First-principles data

## Sr2CrRuO5 (I4mm)
r²SCAN results
magnetic moment per formula unit: 0.00 μB

## MnRu3 (Cmmm)
PBE results
remark: another spin order may be lower
magnetic moment per formula unit: 4.02 μB

## Ba2ZrO3(TeO3) (R3)
HSE06 results
magnetic moment per formula unit: 0.00 μB

## CsMgBi (P63/mmc)
r2SCAN+rVV10 results
magnetic moment per formula unit: 0.00 μB

## GaV5O10 (P-1)
r2SCAN+U results
magnetic moment per formula unit: 8.0 μB

## K2NaSrCaY3Mn4O16 (P-1)
r²SCAN results
magnetic moment per formula unit: 0.00 μB

## HgSiN2 (I-42d)
r²SCAN results
magnetic moment per formula unit: 0.00 μB

## chalcopyrite TlAgSe2 (I-42d)
r2SCAN+rVV10 results
magnetic moment per formula unit: 0.00 μB

## Mg4VO5 (R-3m)
r²SCAN results
magnetic moment per formula unit: 0.00 μB

## Tl2Sn2S5 (C2/c)
r2SCAN+rVV10 results
magnetic moment per formula unit: 0.00 μB

## CsCrBr2Cl (P3121)
r²SCAN results
magnetic moment per formula unit: 4.0 μB

## Al11O15N (P1)
r²SCAN results
magnetic moment per formula unit: 0.00 μB